Calculated properties

formula	symmetry	functional	calculated G0W0+SOC direct band gap [eV]	smallest vertical gap minus band gap by single-shot GW including spin-orbit effects [eV]
LiGe2N3	Cmc21	G0W0 from r²SCAN (with r²SCAN's spin-orbit coupling added)	4.78	0.00
KZnSb	P6₃/mmc, no. 194	G0W0 from r²SCAN (with r²SCAN's spin-orbit coupling added)	1.29	0.00